First-principles data

Task: estimate the r2SCAN meta-GGA result for Ba4CeRh3O12 (C2/m, no. 12).
Answer: average Ba Bader charge 1.62 e, average Ce Bader charge 2.28 e, average Rh Bader charge 1.54 e and average O Bader charge -1.12 e

Q: What does r2SCAN+rVV10 give for C10H12CdO8 (C2/c, no. 15)?
A: The elastic constant C11 is 50.1 GPa, the elastic constant C12 is 18.4 GPa, the elastic constant C13 is 11.8 GPa, the elastic constant C22 is 29.2 GPa, the elastic constant C23 is 18.2 GPa and the elastic constant C33 is 26.0 GPa.

Task: estimate the HSE06 hybrid DFT result for the (110) surface of CuFeCr4S8 (F-43m) (ending in half a plane of Cr2S4 over CuFeCr2S4, from the bulk band edges).
Answer: conduction band minimum below the vacuum level 5.06 eV

Q: What does r2SCAN+rVV10 give for Zr3C2Te (P6_3/mmc, no. 194)?
A: The atomic volume is 16.3 Å3/atom.

Q: What does r2SCAN meta-GGA give for Ba4Nb2WO12 (R3m)?
A: The electron polaron coupling constant α is 3.57, the conduction-band polaron binding energy is 220 meV and the ⟨ħω_LO⟩ is 59 meV.

Task: estimate the r2SCAN+rVV10 result for CaAgSb (P21/m).
Answer: convex hull distance ΔE_hull 0.0 meV per atom, cohesive energy per atom 3.53 eV/atom, ρ_calc 6.11 g/cm³ and ΔHf (incl. SOC) -0.801 eV/atom

Task: estimate the r2SCAN+rVV10 result for ScTe (P4/nmm).
Answer: mean imaginary part of the interband dielectric function from 800 to 2500 nm 13

Task: estimate the r2SCAN+U result for double perovskite Lu2NiMnO6.
Answer: EFG Vzz (Lu) -18.3 ×10²¹ V/m², ηQ(Lu) 0.56, absolute value of eQV_zz/h at the lutetium nucleus 1547 MHz, Lu NQR frequency ν_NQR (highest line) 321 MHz, EFG Vzz (Ni) -1.13 ×10²¹ V/m² and ηQ(Ni) 0.86

Task: estimate the HSE06 hybrid DFT result for CaBiTe3 (C2/m, no. 12) (remark: doubtful: it relaxed to a cell whose proportions differ from the given one's by over 8%).
Answer: ΔEf -0.70 eV/atom

Q: What does r2SCAN+rVV10 with HSE06 band edges give for cubic Ca3PN(100) on a cubic rubidium chloride (100) substrate?
A: The valence-band edge of Ca3PN above that of RbCl is 5.25 eV and the conduction-band edge of Ca3PN above that of RbCl is 0.57 eV.

Task: estimate the r2SCAN meta-GGA result for Li16Ta2ON8 (R-3, no. 148).
Answer: average vibrational frequency of the lithium atoms 426 cm^-1, average vibrational frequency of the tantalum atoms 190 cm^-1, average vibrational frequency of the oxygen atoms 366 cm^-1 and average vibrational frequency of the nitrogen atoms 482 cm^-1

Q: What does r2SCAN+U shifted to the HSE06 gap give for RaCoOsO6 (P312, no. 149)?
A: The calculated absorption threshold measured from the band-gap energy is 0.13 eV, the optical absorption edge at 10 μm⁻¹ (direct transitions only) is 2.79 eV, the 589 nm absorption coefficient due to k-conserving transitions is 2.8 per μm and the η_max of an ideal 0.5 μm thick solar cell (direct transitions only) is 19.7 %.

Q: What does r2SCAN+U shifted to the HSE06 gap give for CaCo2O4 (I4_1/a, no. 88)?
A: The optical absorption edge at 1 μm⁻¹ (direct transitions only) is 3.17 eV, the calculated absorption threshold measured from the band-gap energy is 0.23 eV, the optical absorption edge at 10 μm⁻¹ (direct transitions only) is 3.39 eV, the 589 nm absorption coefficient due to k-conserving transitions is 0.00 per μm and the η_max of an ideal 0.5 μm thick solar cell (direct transitions only) is 3.0 %.

Task: estimate the CAM-B3LYP result for TiSiO4 (Cmmm, no. 65).
Answer: calculated lowest direct band-gap energy E_dir 5.873 eV

Q: What does r2SCAN with HSE06 band edges give for Mn on Zn's site in AgZn2AlSe4 (I-42m) (remark: further charges may be stable)?
A: The number of unpaired spins in charge state 0 is 5.

Task: estimate the DD-RSH-CAM result for zirconium replacing arsenic in alpha-As2Te3 (C2/m, no. 12) (on the 4i (0.29, 0, 0.86) site).
Answer: (+1/0) defect level above the top of the valence band 0.63 eV and (+1/0) defect level below the bottom of the conduction band 0.00 eV